{"formula": "monoclinic Ag4VF7", "sg": "Cm", "xc": "r²SCAN", "remark": "another spin order may be lower", "total spin moment [μB per formula unit]": 1.97}
{"formula": "triclinic NbSb3O8", "sg": "P1", "xc": "HSE", "total magnetic moment [μB/formula unit]": 0.00}